First-principles data

With DFT (LDA), we obtain for PtNi8 (space group I4/mmm) a total magnetization per formula unit of 5.35 μ_B.
With DFT (r2SCAN), we obtain for orthorhombic AlTi3C4 (space group Immm) a net magnetic moment of 0.00 μB per formula unit.
Calculations on CsCl-type cobalt monosilicide (space group Pm-3m) with r2SCAN+SOC yield a total magnetic moment per formula unit of 0.91 μB.
With DFT (PBEsol), we obtain for cubic Mg6SiO8 (space group Fm-3m) a total magnetic moment of 0.00 μB/formula unit.
With DFT (LDA), we obtain for tetragonal GaZnCo2Pt2Hf2 (space group P-4m2) (remark: another spin order may be lower) a net magnetic moment of 1.30 μB/formula unit.
Calculations on rhombohedral Ni2WV (space group R-3m) with DFT (r2SCAN) (remark: the magnetic order is undecided) yield a total magnetization per formula unit of 0.00 μ_B.
Calculations on CaVHSiO4 (space group C2/c) with r2SCAN+U yield a net moment per formula unit of 0.00 μB.
Calculations on tetragonal Au3HfMg2 (space group P4/mmm) with DFT (r2SCAN) yield a total spin moment of 0.00 μB per formula unit.
Calculations on monoclinic NbS2I2 (space group C2/m) with r2SCAN+D3 yield a magnetic moment per formula unit of 0.00 μB.
Calculations on rhombohedral NiCo2Fe2 (space group R3m) with BLYP (remark: another spin order may be lower) yield a total spin moment of 8.87 μB per formula unit.
Calculations on tetragonal SnKCsI6 (space group I-4) with r2SCAN+rVV10 yield a net magnetic moment of 0.00 μB per formula unit.
Calculations on Mg4Bi3 (space group P63/mmc) with DFT (PBE) yield a magnetic moment of 0.00 μB/formula unit.
Calculations on orthorhombic CoRh (space group Imma) with DFT (PBE) (remark: another spin order may be lower) yield a magnetic moment per formula unit of 2.21 μB.
With vdW-DF-cx, we obtain for CeB6 (space group Pm-3m) a net magnetic moment of 0.75 μB per formula unit.
With DFT (r2SCAN), we obtain for monoclinic HfMnBi2S6 (space group C2/m) a total magnetic moment per formula unit of 0.00 μB.
With DFT (r2SCAN), we obtain for LiSc2BeC4 (space group Immm) a magnetic moment per formula unit of 0.00 μB.